Calculated properties

According to r²SCAN, MgCd$_{2}$ZnO$_{4}$ in Imma has a strongest infrared line of 291 cm-1, a strongest infrared line's intensity of 1434 km/mol, a total infrared intensity of 5157 km/mol and a highest polar longitudinal frequency of 540 cm-1.
According to r2SCAN+U+rVV10 and HSE06, Fe$_{3}$Sb$_{2}$O$_{4}$Br$_{4}$ in Cmce has a strongest infrared line of 531 cm-1, a strongest infrared line's intensity of 1474 km/mol, a total infrared intensity of 6212 km/mol and a highest polar longitudinal frequency of 709 cm-1.